{"formula": "Ta₂WB₂(201) slab", "sg": "P4/mbm", "case": "slab: large", "xc": "DFT-r2SCAN", "r²SCAN adsorption energy of O [eV]": -2.388}